DFT results

We ran r2SCAN + spin-orbit coupling on Ba3As2P (P-62m, No. 189) (remark: The undoped crystal's own electrons and holes change the coefficient by 10 μV/K or more up to 10¹⁸ per cm³ at 600 K and up to 10²⁰ at 900 K, and the second set's often at heavier doping and lower temperature too. Those values, of which some even have their sign reversed, hang on the gap, and on giving electrons and holes the same relaxation time. r2SCAN usually makes a gap too narrow. HSE06 gives these bands a gap of 0.91 eV) and found that its ratio of electrical conductivity to relaxation time at 300 K without doping is 2.1e-05 ×10¹⁸ per Ω m s, its ratio of electrical conductivity to relaxation time at 600 K without doping is 0.024 ×10¹⁸ per Ω m s and its ratio of electrical conductivity to relaxation time at 900 K without doping is 0.35 ×10¹⁸ per Ω m s.

When Rb2CuVS4 (Fddd, No. 70) is calculated with r2SCAN + spin-orbit coupling (remark: The undoped crystal's own electrons and holes change the coefficient by 10 μV/K or more up to 10¹⁸ per cm³ at 900 K, and the second set's often at heavier doping and lower temperature too. Those values hang on the gap, and on giving electrons and holes the same relaxation time. r2SCAN usually makes a gap too narrow), the ratio of electrical conductivity to relaxation time at 900 K without doping is 0.0019 ×10¹⁸ per Ω m s.

When Ba2SrCa3Te6 (C2/m, No. 12) is calculated with r2SCAN + spin-orbit coupling, the largest principal value of the undoped σ/τ tensor at 900 K is 0.00035 ×10¹⁸ per Ω m s, the second-highest principal conductivity over scattering time at 900 K without doping is 0.00034 ×10¹⁸ per Ω m s and the intrinsic conductivity per relaxation time σ/τ at 900 K along the least conductive axis is 0.00032 ×10¹⁸ per Ω m s.

When β-SnS (Cmcm) is calculated with HSE06 + spin-orbit coupling, the undoped electrical conductivity over relaxation time along the a axis at 300 K is 2.2e-05 ×10¹⁸ per Ω m s, the undoped electrical conductivity over relaxation time along the a axis at 600 K is 0.012 ×10¹⁸ per Ω m s, the undoped electrical conductivity over relaxation time along the a axis at 900 K is 0.13 ×10¹⁸ per Ω m s, the undoped electrical conductivity over relaxation time along the b axis at 300 K is 4e-05 ×10¹⁸ per Ω m s, the undoped electrical conductivity over relaxation time along the b axis at 600 K is 0.024 ×10¹⁸ per Ω m s and the undoped electrical conductivity over relaxation time along the b axis at 900 K is 0.28 ×10¹⁸ per Ω m s.

When Hg2CdZnS4 (I-42m, No. 121) is calculated with HSE06 + spin-orbit coupling, the undoped electrical conductivity over relaxation time along the a axis at 900 K is 0.0013 ×10¹⁸ per Ω m s and the c-axis electrical conductivity per relaxation time σ/τ of the undoped material at 900 K is 0.0012 ×10¹⁸ per Ω m s.

When BaCuSb (P63/mmc, No. 194) is calculated with HSE06 + spin-orbit coupling, the undoped electrical conductivity over relaxation time along the a axis at 300 K is 2.2 ×10¹⁸ per Ω m s, the undoped electrical conductivity over relaxation time along the a axis at 600 K is 4.8 ×10¹⁸ per Ω m s, the undoped electrical conductivity over relaxation time along the a axis at 900 K is 8.1 ×10¹⁸ per Ω m s, the c-axis electrical conductivity per relaxation time σ/τ of the undoped material at 300 K is 0.58 ×10¹⁸ per Ω m s, the c-axis electrical conductivity per relaxation time σ/τ of the undoped material at 600 K is 1.3 ×10¹⁸ per Ω m s and the c-axis electrical conductivity per relaxation time σ/τ of the undoped material at 900 K is 2.3 ×10¹⁸ per Ω m s.

We ran r2SCAN + spin-orbit coupling on CsAuTe (Pmma, No. 51) and found that its ratio of electrical conductivity to relaxation time at 900 K without doping is 0.0017 ×10¹⁸ per Ω m s.

We ran r2SCAN + spin-orbit coupling on Zr3Pd4As4 (Pm, No. 6) (remark: The undoped crystal's own electrons and holes change the coefficient by 10 μV/K or more up to 10²⁰ per cm³ at 300 K, up to 10²¹ at 600 K and up to 10²¹ at 900 K, and the second set's often at heavier doping and lower temperature too. Those values, of which some even have their sign reversed, hang on the overlap, and on giving electrons and holes the same relaxation time. r2SCAN can close a real gap. HSE06 gives these bands no gap) and found that its ratio of electrical conductivity to relaxation time at 300 K without doping is 22 ×10¹⁸ per Ω m s, its ratio of electrical conductivity to relaxation time at 600 K without doping is 24 ×10¹⁸ per Ω m s and its ratio of electrical conductivity to relaxation time at 900 K without doping is 26 ×10¹⁸ per Ω m s.

We ran r2SCAN + spin-orbit coupling on Zr6O11 (Pmm2) (remark: The undoped crystal's own electrons and holes change the coefficient by 10 μV/K or more up to 10¹⁸ per cm³ at 600 K and up to 10¹⁹ at 900 K, and the second set's often at heavier doping and lower temperature too. Those values hang on the gap, and on giving electrons and holes the same relaxation time. r2SCAN usually makes a gap too narrow. HSE06 gives these bands a gap of 1.15 eV) and found that its ratio of electrical conductivity to relaxation time at 600 K without doping is 0.010 ×10¹⁸ per Ω m s and its ratio of electrical conductivity to relaxation time at 900 K without doping is 0.13 ×10¹⁸ per Ω m s.

We ran r2SCAN + spin-orbit coupling on CaBi2Se4 (R-3m, No. 166) (remark: The undoped crystal's own electrons and holes change the coefficient by 10 μV/K or more up to 10¹⁸ per cm³ at 600 K and up to 10¹⁹ at 900 K, and the second set's often at heavier doping and lower temperature too. Those values, of which some even have their sign reversed, hang on the gap, and on giving electrons and holes the same relaxation time. r2SCAN usually makes a gap too narrow. HSE06 gives these bands a gap of 0.58 eV) and found that its undoped electrical conductivity over relaxation time along the a axis at 300 K is 0.00045 ×10¹⁸ per Ω m s, its undoped electrical conductivity over relaxation time along the a axis at 600 K is 0.064 ×10¹⁸ per Ω m s, its undoped electrical conductivity over relaxation time along the a axis at 900 K is 0.41 ×10¹⁸ per Ω m s, its c-axis electrical conductivity per relaxation time σ/τ of the undoped material at 300 K is 0.00012 ×10¹⁸ per Ω m s, its c-axis electrical conductivity per relaxation time σ/τ of the undoped material at 600 K is 0.013 ×10¹⁸ per Ω m s and its c-axis electrical conductivity per relaxation time σ/τ of the undoped material at 900 K is 0.064 ×10¹⁸ per Ω m s.

We ran r2SCAN + spin-orbit coupling on BiInS3 (P21/m, No. 11) (remark: The undoped crystal's own electrons and holes change the coefficient by 10 μV/K or more up to 10¹⁸ per cm³ at 900 K, and the second set's often at heavier doping and lower temperature too. Those values hang on the gap, and on giving electrons and holes the same relaxation time. r2SCAN usually makes a gap too narrow. HSE06 gives these bands a gap of 1.39 eV) and found that its largest principal value of the undoped σ/τ tensor at 600 K is 0.00038 ×10¹⁸ per Ω m s, its largest principal value of the undoped σ/τ tensor at 900 K is 0.021 ×10¹⁸ per Ω m s, its second-highest principal conductivity over scattering time at 600 K without doping is 0.00023 ×10¹⁸ per Ω m s, its second-highest principal conductivity over scattering time at 900 K without doping is 0.013 ×10¹⁸ per Ω m s, its intrinsic conductivity per relaxation time σ/τ at 600 K along the least conductive axis is 7.9e-05 ×10¹⁸ per Ω m s and its intrinsic conductivity per relaxation time σ/τ at 900 K along the least conductive axis is 0.0045 ×10¹⁸ per Ω m s.

We ran r2SCAN + spin-orbit coupling on MgTiIrGa (F-43m, No. 216) (remark: The undoped crystal's own electrons and holes change the coefficient by 10 μV/K or more up to 10¹⁸ per cm³ at 900 K, and the second set's often at heavier doping and lower temperature too. Those values hang on the gap, and on giving electrons and holes the same relaxation time. HSE06 gives these bands a gap of 1.49 eV) and found that its ratio of electrical conductivity to relaxation time at 600 K without doping is 0.00037 ×10¹⁸ per Ω m s and its ratio of electrical conductivity to relaxation time at 900 K without doping is 0.030 ×10¹⁸ per Ω m s.

We ran r2SCAN + spin-orbit coupling on SrAgScSe3 (P21/m, No. 11) (remark: The undoped crystal's own electrons and holes change the coefficient by 10 μV/K or more up to 10¹⁸ per cm³ at 900 K, and the second set's often at heavier doping and lower temperature too. Those values hang on the gap, and on giving electrons and holes the same relaxation time. r2SCAN usually makes a gap too narrow. HSE06 gives these bands a gap of 1.40 eV) and found that its ratio of electrical conductivity to relaxation time at 600 K without doping is 0.00089 ×10¹⁸ per Ω m s and its ratio of electrical conductivity to relaxation time at 900 K without doping is 0.027 ×10¹⁸ per Ω m s.

When CuScTe2 (R3m, No. 160) is calculated with HSE06 + spin-orbit coupling, the ratio of electrical conductivity to relaxation time at 300 K without doping is 0.0011 ×10¹⁸ per Ω m s, the ratio of electrical conductivity to relaxation time at 600 K without doping is 0.16 ×10¹⁸ per Ω m s and the ratio of electrical conductivity to relaxation time at 900 K without doping is 1.0 ×10¹⁸ per Ω m s.

We ran r2SCAN + spin-orbit coupling on zinc phosphorus triselenide (Zn2P2Se6) (R-3, No. 148) and found that its ratio of electrical conductivity to relaxation time at 900 K without doping is 0.00026 ×10¹⁸ per Ω m s.

When Au3P11 (Cm, No. 8) is calculated with HSE06 + spin-orbit coupling, the ratio of electrical conductivity to relaxation time at 600 K without doping is 0.00020 ×10¹⁸ per Ω m s and the ratio of electrical conductivity to relaxation time at 900 K without doping is 0.011 ×10¹⁸ per Ω m s.